Calculated properties

GeSi5 (P-3m1), -1% uniaxial strain parallel to [0001]
functional: r2SCAN
mean transverse strain: 0.164 %

rutile VO2 (P42/mnm), -1% uniaxial strain along [110]
functional: r2SCAN
mean transverse strain: 0.144 %

chalcopyrite CuAlSe2 (I-42d), +1.5% uniaxial strain along [110]
functional: HSE06
mean transverse strain: -0.437 %